DD-RSH-CAM predicts that a substitutional Li impurity at the Zn site in ordered Cd₀.₅Zn₀.₅Te (R3m) has a (0/1−) level relative to the valence band maximum of 0.06 eV and a (0/1−) level's depth below the conduction band minimum of 2.05 eV.

DD-RSH-CAM gives S on Al's site in Al2S3 (I41/amd) (site 16h at 0 0.02 0.67) a (1+/0) level relative to the valence band maximum of 1.16 eV, a (1+/0) level's depth below the conduction band minimum of 1.91 eV, a (0/1−) level relative to the valence band maximum of 1.52 eV and a (0/1−) level's depth below the conduction band minimum of 1.55 eV.

r²SCAN with HSE06 band edges gives a substitutional F impurity at the O site in ordered In₀.₅Ga₁.₅O₃ (Cm) (site 2a at 0.99 0 0.68) (remark: The perfect crystal gains by a distortion that a defect or a carrier set off in another calculation, so it is probably unstable at 0 K, and these numbers are for the undistorted form) a (1+/0) level relative to the valence band maximum of 3.33 eV and a (1+/0) level's depth below the conduction band minimum of 0.02 eV.

r²SCAN+rVV10 with HSE06 band edges predicts that N on Te's site in GeNb2Te4 (P21/c) (site 4e at 0.37 0.74 0.12) has a (0/1−) level relative to the valence band maximum of 0.19 eV and a (0/1−) level's depth below the conduction band minimum of 0.05 eV.

DFT-HSE06 predicts that an interstitial Cu atom in a-Si₃₃.₃₃O₆₆.₆₇ (mean over sites) (remark: this method failed its lab check; a learned potential made the glass; HSE06 spreads holes too much in silica) has a (1+/1−) level relative to the valence band maximum of 5.60 eV and a (1+/1−) level's depth below the conduction band minimum of 1.89 eV.

DFT-r2SCAN gives a substitutional Y impurity at the Sc site in a-Sc₄₀O₆₀ (mean over sites) (remark: the same calculation in HSE06 failed its lab check; a learned potential made the glass) a (1+/0) level relative to the valence band maximum of 0.22 eV and a (0/1−) level relative to the valence band maximum of 4.03 eV.

DFT-HSE06 gives a Ti-on-Ca antisite defect in CaTiTeO₆ (P312) (remark: further charges may be stable) a (2+/1+) level relative to the valence band maximum of 2.41 eV, a (2+/1+) level's depth below the conduction band minimum of 1.88 eV, a (1+/0) level relative to the valence band maximum of 3.72 eV and a (1+/0) level's depth below the conduction band minimum of 0.58 eV.

PBE0 gives Si on Hf's site next to Ti on Hf's site in HfO2 (Pca21) (remark: Si_Hf–Ti_Hf(-4) may not be converged) a (3−/4−) level relative to the valence band maximum of 5.92 eV.

DD-RSH-CAM predicts that O vacancy in BiO2 (C2/c) (site 8f at 0.09 0.08 0.98) (remark: further charges may be stable) has a (2+/0) level relative to the valence band maximum of 1.81 eV, a (2+/0) level's depth below the conduction band minimum of 1.10 eV, a (0/2−) level relative to the valence band maximum of 2.50 eV and a (0/2−) level's depth below the conduction band minimum of 0.42 eV.

DFT-HSE06 gives a Hf-on-Sc antisite defect in CuScHfS₄ (Imma) (remark: further charges may be stable) a (1+/0) level relative to the valence band maximum of 0.90 eV and a (1+/0) level's depth below the conduction band minimum of 0.00 eV.

DFT-HSE06 gives interstitial Ga in ordered Ga₀.₇₅Al₀.₂₅N (Cm) (remark: further charges may be stable) a (2+/1+) level relative to the valence band maximum of 2.39 eV, a (2+/1+) level's depth below the conduction band minimum of 1.34 eV, a (1+/0) level relative to the valence band maximum of 3.69 eV and a (1+/0) level's depth below the conduction band minimum of 0.04 eV.

DFT-HSE06 predicts that a substitutional F impurity at the O site in a-La₁₈.₁₈Si₁₈.₁₈O₆₃.₆₄ (mean over sites) (remark: this method failed its lab check; a learned potential made the glass; the carrier often lies away from the defect) has a (1+/0) level relative to the valence band maximum of 5.03 eV, a (1+/0) level's depth below the conduction band minimum of 0.80 eV, a (0/1−) level relative to the valence band maximum of 4.51 eV, a (0/1−) level's depth below the conduction band minimum of 1.33 eV, a (1+/1−) level relative to the valence band maximum of 4.77 eV and a (1+/1−) level's depth below the conduction band minimum of 1.06 eV.

DFT-HSE06 predicts that a Si-on-Mg antisite defect in MgSiAsP (Cc) has a (2+/1+) level relative to the valence band maximum of 1.29 eV, a (2+/1+) level's depth below the conduction band minimum of 0.58 eV, a (1+/0) level relative to the valence band maximum of 1.52 eV and a (1+/0) level's depth below the conduction band minimum of 0.35 eV.

PBE0 gives a C–Ge defect pair (C_Al–Ge_Al) in sapphire (Al₂O₃) (remark: C_Al–Ge_Al(-2) has rearranged away from the named sites; the host may rearrange around C_Al–Ge_Al(-2)) a (0/2−) level relative to the valence band maximum of 5.67 eV.

r²SCAN with HSE06 band edges predicts that a missing Ca atom in beta-Ca₃Al₂N₄ (site 4e at 0 0.1 0.25) has a (1−/2−) level relative to the valence band maximum of 0.79 eV and a (1−/2−) level's depth below the conduction band minimum of 2.96 eV.

DFT-HSE06 predicts that interstitial Hf in Hf₂N₂S (Immm) (remark: further charges may be stable) has a (4+/3+) level relative to the valence band maximum of 0.96 eV, a (4+/3+) level's depth below the conduction band minimum of 2.24 eV, a (3+/2+) level relative to the valence band maximum of 1.32 eV, a (3+/2+) level's depth below the conduction band minimum of 1.88 eV, a (2+/1+) level relative to the valence band maximum of 2.31 eV and a (2+/1+) level's depth below the conduction band minimum of 0.90 eV.

DD-RSH-CAM gives Al on Mg's site in Li2Mg2(SO4)3 (Pbcn) a (1+/1−) level relative to the valence band maximum of 7.54 eV and a (1+/1−) level's depth below the conduction band minimum of 3.51 eV.

DFT-HSE06 predicts that an interstitial H atom in Sr₃B₆O₁₁F₂ (P2₁) has a (1+/1−) level relative to the valence band maximum of 3.86 eV and a (1+/1−) level's depth below the conduction band minimum of 3.38 eV.

r²SCAN+rVV10 with HSE06 band edges predicts that an As-on-S antisite defect in Cs₃AsS₄ (Pnma) (site 8d at 0.17 0.59 0.96) has a (2+/1+) level relative to the valence band maximum of 0.19 eV, a (2+/1+) level's depth below the conduction band minimum of 3.28 eV, a (1+/0) level relative to the valence band maximum of 1.26 eV, a (1+/0) level's depth below the conduction band minimum of 2.21 eV, a (0/1−) level relative to the valence band maximum of 2.19 eV and a (0/1−) level's depth below the conduction band minimum of 1.29 eV.

DFT-HSE06 gives a substitutional F impurity at the O site in Au₂O₃ (Fdd2) (site 8a at 0 0 0.06) a (1+/0) level relative to the valence band maximum of 1.52 eV, a (1+/0) level's depth below the conduction band minimum of 1.00 eV, a (0/1−) level relative to the valence band maximum of 2.00 eV and a (0/1−) level's depth below the conduction band minimum of 0.51 eV.

DFT-r2SCAN gives a N–H defect pair (N_O–Hᵢ) in anatase TiO₂ (I4₁/amd) (remark: the host may rearrange around N_O–H_i(+8); N_O–H_i(+8) may not be converged; N_O–H_i(+6) may not be converged) a (8+/6+) level relative to the valence band maximum of 0.58 eV.

r²SCAN with HSE06 band edges gives interstitial O in Mg₃TeO₆ (R3) a (2+/1+) level relative to the valence band maximum of 0.70 eV, a (2+/1+) level's depth below the conduction band minimum of 4.33 eV, a (1+/0) level relative to the valence band maximum of 1.36 eV, a (1+/0) level's depth below the conduction band minimum of 3.67 eV, a (0/1−) level relative to the valence band maximum of 4.20 eV and a (0/1−) level's depth below the conduction band minimum of 0.84 eV.

r²SCAN+rVV10 with HSE06 band edges gives a substitutional O impurity at the As site in MgGa₂SnAs₄ (I-42m) a (1+/1−) level relative to the valence band maximum of 0.63 eV and a (1+/1−) level's depth below the conduction band minimum of 0.54 eV.

DFT-HSE06 predicts that a substitutional Te impurity at the Sb site in RbSbS₂ (P-1) (site 2i at 0.28 0.99 0.59) has a (1+/1−) level relative to the valence band maximum of 1.43 eV and a (1+/1−) level's depth below the conduction band minimum of 1.26 eV.

DFT-HSE06 predicts that Si vacancy in high-pressure clinoenstatite (MgSiO3) (C2/c) has a (2+/1+) level relative to the valence band maximum of 1.06 eV, a (2+/1+) level's depth below the conduction band minimum of 5.58 eV, a (1+/0) level relative to the valence band maximum of 1.21 eV, a (1+/0) level's depth below the conduction band minimum of 5.42 eV, a (0/1−) level relative to the valence band maximum of 2.68 eV and a (0/1−) level's depth below the conduction band minimum of 3.95 eV.

DD-RSH-CAM gives a substitutional Mg impurity at the Sc site in thortveitite (Sc₂Si₂O₇) (C2/m) (remark: further charges may be stable) a (0/1−) level relative to the valence band maximum of 2.30 eV and a (0/1−) level's depth below the conduction band minimum of 6.41 eV.

DFT-HSE06 predicts that a substitutional S impurity at the F site in Al₂Sn(BO₃)₂F₂ (I4₁/amd) has a (2+/1+) level relative to the valence band maximum of 0.31 eV, a (2+/1+) level's depth below the conduction band minimum of 5.02 eV, a (1+/0) level relative to the valence band maximum of 1.30 eV, a (1+/0) level's depth below the conduction band minimum of 4.03 eV, a (0/1−) level relative to the valence band maximum of 2.33 eV and a (0/1−) level's depth below the conduction band minimum of 3.00 eV.

DD-RSH-CAM gives a missing O atom in Sr₄SbAsO (I4mm) (remark: further charges may be stable) a (2+/1+) level relative to the valence band maximum of 0.35 eV, a (2+/1+) level's depth below the conduction band minimum of 1.60 eV, a (1+/0) level relative to the valence band maximum of 1.68 eV and a (1+/0) level's depth below the conduction band minimum of 0.27 eV.

r²SCAN+rVV10 with HSE06 band edges predicts that interstitial In in AgIn₅Se₈ (P-42m) (remark: further charges may be stable) has a (3+/2+) level relative to the valence band maximum of 1.04 eV, a (3+/2+) level's depth below the conduction band minimum of 0.14 eV, a (2+/1+) level relative to the valence band maximum of 1.12 eV, a (2+/1+) level's depth below the conduction band minimum of 0.06 eV, a (1+/0) level relative to the valence band maximum of 1.17 eV and a (1+/0) level's depth below the conduction band minimum of 0.02 eV.

DD-RSH-CAM predicts that a substitutional N impurity at the O site in LaAgOS (P4/nmm) (remark: The perfect crystal gains by a distortion that a defect or a carrier set off in another calculation, so it is probably unstable at 0 K, and these numbers are for the undistorted form) has a (0/1−) level relative to the valence band maximum of 0.90 eV and a (0/1−) level's depth below the conduction band minimum of 1.91 eV.

DFT-HSE06 gives a N-on-B antisite defect in Ga₇BN₈ (Cm) a (2+/1+) level relative to the valence band maximum of 0.84 eV, a (2+/1+) level's depth below the conduction band minimum of 2.59 eV, a (1+/0) level relative to the valence band maximum of 1.19 eV, a (1+/0) level's depth below the conduction band minimum of 2.23 eV, a (0/1−) level relative to the valence band maximum of 2.07 eV and a (0/1−) level's depth below the conduction band minimum of 1.35 eV.

DFT-r2SCAN gives an Al–Al defect pair (Al_Sn–Al_Sn) in rutile SnO₂ a (0/1−) level relative to the valence band maximum of 0.02 eV and a (1−/2−) level relative to the valence band maximum of 0.75 eV.